Simulation summary

Q: What does r2SCAN+rVV10 with HSE06 band edges give for Br-site Se (SeBr) in BaBr₆Th (Pmma) (Wyckoff position 4i (0.07, 0, 0.86), at the chemical potential limit that most favours the defect)?
A: The defect formation energy at the valence band maximum (q = +3) is -0.94 eV, the defect formation energy at the valence band maximum (q = +2) is -0.43 eV, the defect formation energy at the valence band maximum (q = +1) is -0.25 eV, the defect formation energy at the valence band maximum (q = 0) is 0.99 eV and the defect formation energy at the valence band maximum (q = -1) is 2.65 eV.

Task: estimate the r2SCAN with HSE06 band edges result for a Cu vacancy defect (VCu) in BCu₂InSe₄ (I-4) (Wyckoff position 2c at (0, 0.5, 0.25), growth conditions giving the defect its lowest formation energy).
Answer: defect formation energy at the valence band maximum (q = 0) 0.36 eV and defect formation energy at the valence band maximum (q = -1) 0.45 eV

Task: estimate the r2SCAN with HSE06 band edges result for a native Ta interstitial (Taᵢ) in trirutile magnesium ditantalate (growth conditions giving the lowest defect formation energy).
Answer: defect formation energy at the valence band maximum (q = -1) 7.49 eV

Q: What does r2SCAN+rVV10 with HSE06 band edges give for La on Ba's site in BaAgTeF (P4/nmm) (in the growth that favours it most) (remark: further charges may be stable)?
A: The defect formation energy at the valence band maximum (q = +1) is -0.58 eV and the defect formation energy at the valence band maximum (q = -1) is 3.86 eV.

Q: What does r2SCAN with HSE06 band edges give for a native Hf interstitial (Hfᵢ) in Hf₃O₈Sr₂ (C2/m) (growth conditions giving the lowest defect formation energy)?
A: The defect formation energy at the valence band maximum (q = +4) is -13.82 eV, the defect formation energy at the valence band maximum (q = +3) is -9.71 eV, the defect formation energy at the valence band maximum (q = +1) is 0.05 eV, the defect formation energy at the valence band maximum (q = 0) is 5.16 eV, the defect formation energy at the valence band maximum (q = -1) is 10.30 eV and the defect formation energy at the valence band maximum (q = -2) is 16.98 eV.

Task: estimate the r2SCAN+rVV10 with HSE06 band edges result for Cl on S's site in SrS3 (Aea2) (site 8b at 0.14 0.17 0.64, in the growth that favours it most) (remark: further charges may be stable).
Answer: defect formation energy at the valence band maximum (q = 0) 0.77 eV and defect formation energy at the valence band maximum (q = -1) 1.04 eV

Task: estimate the r2SCAN with HSE06 band edges result for N-site S (SN) in MoN₃Sr (P1) (Wyckoff position 1a at (0.55, 0.87, 0.65), chemical potentials set by the host's decomposition phases) (remark: further charges may be stable).
Answer: defect formation energy at the valence band maximum (q = +1) 1.25 eV and defect formation energy at the valence band maximum (q = 0) 2.63 eV

Task: estimate the r2SCAN with HSE06 band edges result for O-site N (NO) in LaO₉Sb₃ (Cmcm) (Wyckoff position 8f (0, 0.16, 0.62), at the chemical potential limit most favorable to the defect).
Answer: defect formation energy at the valence band maximum (q = 0) 3.97 eV and defect formation energy at the valence band maximum (q = -1) 6.38 eV

Q: What does r2SCAN+rVV10 with HSE06 band edges give for I vacancy in HfI4 (C2/c) (site 8f at 0.05 0.37 0.12, in the growth that favours it most)?
A: The defect formation energy at the valence band maximum (q = +1) is -0.65 eV, the defect formation energy at the valence band maximum (q = 0) is 1.24 eV and the defect formation energy at the valence band maximum (q = -1) is 3.85 eV.

Q: What does r2SCAN+rVV10 with HSE06 band edges give for Ge-site Al (AlGe) in GeO₄Pd (C2/m) (Δμ from equilibrium with the host's decomposition products)?
A: The defect formation energy at the valence band maximum (q = -1) is 2.50 eV.

Q: What does r2SCAN with HSE06 band edges give for interstitial H (Hᵢ) in AgInW₂O₈ (silver indium tungsten oxide) (P2/c) (growth conditions giving the lowest defect formation energy)?
A: The defect formation energy at the valence band maximum (q = +1) is -0.93 eV, the defect formation energy at the valence band maximum (q = 0) is 1.87 eV and the defect formation energy at the valence band maximum (q = -1) is 5.38 eV.

Q: What does r2SCAN+rVV10 with HSE06 band edges give for Ge-site Ga (GaGe) in GeS (germanium(II) sulfide) (P2₁/m) (growth conditions giving the lowest defect formation energy) (remark: The perfect crystal gains by a distortion that a defect or a carrier set off in another calculation, so it is probably unstable at 0 K, and these numbers are for the undistorted form)?
A: The defect formation energy at the valence band maximum (q = +1) is 0.92 eV, the defect formation energy at the valence band maximum (q = 0) is 0.88 eV and the defect formation energy at the valence band maximum (q = -1) is 0.93 eV.

Q: What does r2SCAN with HSE06 band edges give for a native Be interstitial (Beᵢ) in BeCd₂O₃ (Cmc2₁) (growth conditions giving the lowest defect formation energy) (remark: further charges may be stable)?
A: The defect formation energy at the valence band maximum (q = +2) is -1.62 eV and the defect formation energy at the valence band maximum (q = 0) is 2.53 eV.

Task: estimate the r2SCAN with HSE06 band edges result for Sr-site La (LaSr) in MgN₅O₂P₃Sr (P2₁/c) (growth conditions giving the lowest defect formation energy) (remark: further charges may be stable).
Answer: defect formation energy at the valence band maximum (q = +1) -2.45 eV

Task: estimate the r2SCAN with HSE06 band edges result for Sn-site In (InSn) in Al₂B₂F₂O₆Sn (I4₁/amd) (growth conditions giving the lowest defect formation energy).
Answer: defect formation energy at the valence band maximum (q = +1) 0.80 eV, defect formation energy at the valence band maximum (q = 0) 1.47 eV and defect formation energy at the valence band maximum (q = -1) 3.88 eV

Q: What does r2SCAN with HSE06 band edges give for interstitial Fe in ZrO2 (Pca21) (in the growth that favours it most) (remark: further charges may be stable)?
A: The defect formation energy at the valence band maximum (q = -2) is 14.02 eV.